First-principles data

compound, space group, theory, result
NaSr₂TcH₆, "Fm-3m, #225", r2SCAN, volume of the unit cell 481.2 Å³; number of formula units Z 4; volume per atom 12.03 Å³
Mg₂Zn₂SSe₃, "Cm, #8", SevenNet-0 (machine-learned potential), volume of the unit cell 389.6 Å³; number of formula units Z 2
FeNiSi₂, "P2₁, #4", PBE, volume of the unit cell (8 atoms) 88.91 Å³
Y₂CuZnAs₂O₂, "P-4m2, #115", r²SCAN+D3(BJ), volume of the unit cell (Z = 1) 131.8 Å³
Ca₁₀V₆O₂₅, "P-6, #174", r2SCAN, volume of the unit cell (41 atoms) 587.5 Å³
9R-BaRuO3, R-3m, rev-vdW-DF2, volume of the unit cell (hexagonal axes) 616.5 Å³; number of formula units Z 9
Li₃Zn₂SbO₆, "C2/m, #12", r2SCAN, volume of the unit cell (24 atoms) 230.4 Å³
La₂LuGa₄AlO₁₂, "I4₁/acd, #142", r2SCAN, volume of the unit cell (160 atoms) 1931 Å³; volume per atom 12.07 Å³